{"compound": "Sr2Au6ZnSi", "space_group": "R-3m, No. 166", "method": "r2SCAN meta-GGA", "E_hull [meV atom⁻¹]": 84, "cohesive energy of the solid [eV/atom]": 3.55, "N(EF) [per eV per atom]": 0.35, "unrenormalised electronic heat capacity coefficient [mJ/(mol K²)]": 8.3, "calculated density [g/cm³]": 10.61, "energy of formation including the spin-orbit interaction [eV/atom]": -0.527}